Calculated properties

tetragonal Cu3SiO4 in No. 121 by DFT-r2SCAN -> permittivity at 633 nm (ε2) 1.1
ScPd2Zn3 in P6/mmm by DFT-r2SCAN -> permittivity at 633 nm (ε1) -5.9, permittivity at 633 nm (ε2) 10
orthorhombic BaSrPd3P3 in No. 71 by DFT-r2SCAN -> permittivity at 633 nm (ε1) 1.9, permittivity at 633 nm (ε2) 9.0
hexagonal CaAu6Zn2 in No. 191 by DFT-r2SCAN -> permittivity at 633 nm (ε1) -9.1, permittivity at 633 nm (ε2) 14
tetragonal Ta3Cr in No. 123 by DFT-r2SCAN -> permittivity at 633 nm (ε1) -0.72, permittivity at 633 nm (ε2) 19
monoclinic SrNi2Sn2 in No. 12 by DFT-r2SCAN -> permittivity at 633 nm (ε1) -4.9, permittivity at 633 nm (ε2) 12
Sr2Cu4AgSb3 in P-4m2 by DFT-r2SCAN -> permittivity at 633 nm (ε1) 5.1, permittivity at 633 nm (ε2) 16
rhombohedral Zr2CoZn3 in No. 166 by DFT-r2SCAN -> permittivity at 633 nm (ε1) -5.5, permittivity at 633 nm (ε2) 18
monoclinic CaNi2Sn2 in No. 12 by DFT-r2SCAN -> permittivity at 633 nm (ε1) -4.8, permittivity at 633 nm (ε2) 8.9
monoclinic PdPtZn4 in No. 12 by DFT-r2SCAN -> permittivity at 633 nm (ε1) -10, permittivity at 633 nm (ε2) 8.8
rhombohedral Zn2In2Ga15 in No. 166 by DFT-r2SCAN -> permittivity at 633 nm (ε1) -39, permittivity at 633 nm (ε2) 30
Zr5Fe4Ag in P4/mmm by DFT-r2SCAN -> permittivity at 633 nm (ε1) 2.0, permittivity at 633 nm (ε2) 20